Simulation summary

r2SCAN+rVV10 run on orthorhombic Cd2ZnSe2S (Cmc21) finished: magnetic moment = 0.00 μB per formula unit
r2SCAN run on orthorhombic FeCo2Si6 (Cmcm) finished: magnetic moment = 0.00 μB per formula unit
B3LYP run on triclinic Ca7Zn24PtO32 (P1) finished: magnetic moment = 0.00 μB per formula unit
r2SCANh run on orthorhombic ZnV3O7 (Pnma) (remark: the magnetic order is undecided) finished: magnetic moment = 3.00 μB per formula unit
PBE+U run on CdNi2S2O10 (Fddd) finished: magnetic moment = 0.00 μB per formula unit
r2SCAN+rVV10 run on tetragonal BaMgTe2 (I4/mcm) finished: magnetic moment = 0.00 μB per formula unit
HSE06 run on tetragonal YCu2O4 (I41/a) (remark: other calculations of this phase find no net moment) finished: magnetic moment = 1.00 μB per formula unit
revTPSS run on Ti3Fe3Sn2 (P-6m2) (remark: another spin order may be lower) finished: magnetic moment = 4.44 μB per formula unit
r2SCAN run on orthorhombic Ca2As2O7 (Pnma) finished: magnetic moment = 0.00 μB per formula unit
r2SCAN run on cubic Mn7Ni5Al4 (P-43m) finished: magnetic moment = 6.25 μB per formula unit
r2SCAN+U run on hexagonal NaMoO2 (P63/mmc) finished: magnetic moment = 0.00 μB per formula unit
r2SCAN+U run on monoclinic Ba2NpMoO6 (C2/m) finished: magnetic moment = 0.00 μB per formula unit
r2SCAN run on monoclinic SrNi4Si (P21/m) (remark: the magnetic order is undecided) finished: magnetic moment = 0.00 μB per formula unit
r2SCAN run on orthorhombic SrCuSi (Immm) finished: magnetic moment = 0.00 μB per formula unit
r2SCAN run on Ba3VIr2O9 (P63/mmc) (remark: another spin order may be lower) finished: magnetic moment = 1.01 μB per formula unit
r2SCAN+rVV10 run on monoclinic Sr3Nd4O9 (Cc) (remark: 4f moments left out) finished: magnetic moment = 0.00 μB per formula unit